[r2SCAN] KBS3 (P21/c, No. 14): energy above the convex hull = 12 meV atom⁻¹, cohesive energy (E_coh) = 4.01 eV/atom, mass per unit volume = 2.15 g/cm³
[r2SCAN] BaTa2O11P2 (R-3m, No. 166): atomic volume = 14.7 Å³/atom
[r2SCAN] Co4Y3B4N3 (I4/mmm, No. 139): principal component of the electric field gradient at the cobalt site = 4.35 ×10²¹ V/m², ηQ(Co) = 0.10, absolute value of eQV_zz/h at the cobalt nucleus = 44.2 MHz, highest ν_NQR(Co) = 9.47 MHz
[r2SCAN+rVV10] Ag3LaCl6 (R-3, No. 148): effective mass of conduction electrons within the a–b plane = 0.53 mₑ, electron effective mass along c = 0.52 mₑ
[HSE06] RuInSr2O6 (P21/c, No. 14): computed direct band gap = 2.66 eV
[r2SCAN+rVV10] PuAgRbCl5 (C2/c, No. 15): site-projected magnetic moment of Pu = 4.70 μB
[HSE06+D3] Nb2CAs MAX phase (P63/mmc): G_iso = 158 GPa, polycrystalline elastic modulus E = 393 GPa, ν_iso = 0.239, elastic stiffness coefficient c11 = 411 GPa, elastic stiffness coefficient c12 = 127 GPa, elastic stiffness coefficient c13 = 191 GPa
[r2SCAN] InCoLa3 (P63/mmc, No. 194): density of states at the Fermi level = 0.71 per eV per atom
[r2SCAN+rVV10] ZrHSeCl (R3m, No. 160): elastic tensor component C11 = 165 GPa, elastic tensor component C12 = 45.3 GPa, elastic tensor component C13 = 8.4 GPa, elastic tensor component C33 = 39.0 GPa, elastic tensor component C44 = 9.3 GPa, elastic tensor component C14 = 1.6 GPa
[r2SCAN+rVV10] BiPbNaO3 (P21/m, No. 11): formation enthalpy = -1.39 eV/atom
[r2SCAN] HfNiRhGa (F-43m): elastic tensor component C11 = 215 GPa, elastic tensor component C12 = 174 GPa, elastic tensor component C44 = 73.7 GPa
[r2SCAN] NbTi5C3 (C2/m, No. 12): modulus of elasticity in shear = 83 GPa, Young's modulus (Y) = 214 GPa